DFT results

r2SCAN with HSE06 band edges run on Mg1 O4 Te1 (P2/c, monoclinic), Mg self-interstitial, atomic chemical potentials pinned by the products of host decomposition (remark: further charges may be stable) finished: formation energy with Fermi level in mid gap = 2.21 eV
r2SCAN+rVV10 with HSE06 band edges run on Ag2 Cd1 S1 Se3 Si1 (Cm, monoclinic), Se-site F, under growth conditions most conducive to the defect, on the 2a site at (0.67, 0, 0.24) (remark: further charges may be stable) finished: formation energy with Fermi level in mid gap = 1.30 eV
r2SCAN with HSE06 band edges run on P2 S6 Zr1 (P4_2/m, tetragonal), S monovacancy, Wyckoff site 4j, x = 0.18, y = 0.84, z = 0, optimal growth conditions for forming the defect (remark: From another starting structure this defect rearranged the whole cell, so a lower form exists, its energies are upper limits, and its levels may be wrong) finished: formation energy with Fermi level in mid gap = 0.68 eV
r2SCAN with HSE06 band edges run on zinc blende BeSe (F-43m, cubic), Be-site vanadium, in the growth environment that most promotes this defect finished: formation energy with Fermi level in mid gap = 1.87 eV
r2SCAN with HSE06 band edges run on F6 Li1 Sb1 (R-3, rhombohedral), interstitial H, in the growth environment that most promotes this defect finished: formation energy with Fermi level in mid gap = 0.18 eV
r2SCAN with HSE06 band edges run on Au2 O3 (Fdd2, orthorhombic), Au self-interstitial, atomic chemical potentials pinned by the products of host decomposition finished: formation energy with Fermi level in mid gap = 2.98 eV
r2SCAN+rVV10 with HSE06 band edges run on Cu2 Hg1 Se1 Si1 Te3 (Cm, monoclinic), Se-site F, in the growth environment that most promotes this defect finished: formation energy with Fermi level in mid gap = 1.67 eV
r2SCAN+rVV10 with HSE06 band edges run on alpha-MoO3 (Pnma, orthorhombic), Mo self-interstitial, atomic chemical potentials pinned by the products of host decomposition (remark: further charges may be stable) finished: formation energy with Fermi level in mid gap = 2.73 eV
r2SCAN+rVV10 with HSE06 band edges run on S2 Sr3 Te1 (Immm, orthorhombic), S-site N, in the growth environment that most promotes this defect finished: formation energy with Fermi level in mid gap = 1.52 eV
r2SCAN with HSE06 band edges run on Ba2 O6 Se1 Sr1 (Fm-3m, cubic), Sr-site Ho, in the growth environment that most promotes this defect finished: formation energy with Fermi level in mid gap = 0.75 eV
r2SCAN+rVV10 with HSE06 band edges run on Se3 Zr1 (P2_1/m, monoclinic), Se monovacancy, 2e site, x = 0.61, y = 0.25, z = 0.83, in the growth limit that most favours the defect finished: formation energy with Fermi level in mid gap = 0.57 eV
r2SCAN with HSE06 band edges run on C1 Ca1 N2 (R-3m, rhombohedral), interstitial Li, in the growth environment that most promotes this defect (remark: further charges may be stable) finished: formation energy with Fermi level in mid gap = 0.08 eV
r2SCAN with HSE06 band edges run on tetragonal YNbO4 (I41/a), N on O's site, in the growth that favours it most (remark: further charges may be stable) finished: formation energy with Fermi level in mid gap = 1.83 eV
r2SCAN with HSE06 band edges run on Cu2Ga2TeS3 (C2), F on Te's site, in the growth that favours it most finished: formation energy with Fermi level in mid gap = 1.39 eV
r2SCAN with HSE06 band edges run on ordered In0.25Ga0.75N (P3m1, trigonal), interstitial H, in the growth environment that most promotes this defect finished: formation energy with Fermi level in mid gap = 0.97 eV
r2SCAN+rVV10 with HSE06 band edges run on Au1 Ba1 La1 S2 Se1 (Cmcm, orthorhombic), Au monovacancy, in the growth environment that most promotes this defect (remark: further charges may be stable) finished: formation energy with Fermi level in mid gap = 0.01 eV
r2SCAN+rVV10 with HSE06 band edges run on Ge3 S2 Se1 (P2_1/m, monoclinic), antisite S on the Se sublattice, in the growth environment that most promotes this defect finished: formation energy with Fermi level in mid gap = -0.02 eV
r2SCAN+rVV10 with HSE06 band edges run on Cs2GeCl6 (Fm-3m), Cl vacancy, in the growth that favours it most finished: formation energy with Fermi level in mid gap = -0.05 eV
r2SCAN with HSE06 band edges run on Ga2 O8 Si2 Sr1 (P2_1/c, monoclinic), antisite Si on the Ga sublattice, 4e site, x = 0.07, y = 0.69, z = 0.05, in the growth limit that most favours the defect (remark: further charges may be stable) finished: formation energy with Fermi level in mid gap = -0.97 eV
r2SCAN with HSE06 band edges run on Mg1 Mo3 S4 (P-1, triclinic), S-site Cl, Wyckoff 2i, x = 0.21, y = 0.67, z = 0.2, growth conditions giving the defect its lowest formation energy finished: formation energy with Fermi level in mid gap = 1.52 eV
r2SCAN with HSE06 band edges run on 21R-SiC (R3m), P on C's site, site 3a at 0 0 0.13, in the growth that favours it most finished: formation energy with Fermi level in mid gap = 1.41 eV
r2SCAN with HSE06 band edges run on SnS2 (Fd-3m), F on S's site, in the growth that favours it most (remark: further charges may be stable) finished: formation energy with Fermi level in mid gap = -0.09 eV
r2SCAN with HSE06 band edges run on Li5La5Si4N12 (P-4b2), Li vacancy, site 8i at 0.12 0.29 0.14, in the growth that favours it most (remark: further charges may be stable) finished: formation energy with Fermi level in mid gap = 0.75 eV
r2SCAN with HSE06 band edges run on K1 P3 Zn4 (R-3m, rhombohedral), interstitial H, in the growth environment that most promotes this defect finished: formation energy with Fermi level in mid gap = 1.45 eV
r2SCAN+rVV10 with HSE06 band edges run on α-GeSe (Pnma), Se vacancy, in the growth that favours it most finished: formation energy with Fermi level in mid gap = 2.04 eV
r2SCAN with HSE06 band edges run on Ba2Ca(BO3)2 (C2/m), Li on Ca's site, in the growth that favours it most (remark: further charges may be stable) finished: formation energy with Fermi level in mid gap = -0.28 eV
r2SCAN with HSE06 band edges run on monoclinic Ga2S3 (Cc, monoclinic), S self-interstitial, in the growth environment that most promotes this defect finished: formation energy with Fermi level in mid gap = 1.59 eV
r2SCAN with HSE06 band edges run on Al17 N3 O21 (P1, triclinic), Al monovacancy, under growth conditions most conducive to the defect, on the 1a site at (0.0, 1.0, 0.51) (remark: further charges may be stable) finished: formation energy with Fermi level in mid gap = 3.37 eV
r2SCAN with HSE06 band edges run on MgZn7O8 (Cm), Mg on Zn's site, site 2a at 0.58 0 0.67, in the growth that favours it most finished: formation energy with Fermi level in mid gap = 0.11 eV
r2SCAN with HSE06 band edges run on InAlN2 (I-42d), interstitial Al, in equilibrium with the phases into which the crystal would decompose (remark: further charges may be stable) finished: formation energy with Fermi level in mid gap = 3.06 eV
r2SCAN+rVV10 with HSE06 band edges run on β-PbO (Pbcm, orthorhombic), O-site Cl, in the growth environment that most promotes this defect finished: formation energy with Fermi level in mid gap = 1.02 eV
r2SCAN with HSE06 band edges run on Li7 O6 Ta1 (R3, rhombohedral), O-site F, 9b position, fractional coordinates 0.05, 0.68, 0.09, optimal growth conditions for forming the defect finished: formation energy with Fermi level in mid gap = -0.20 eV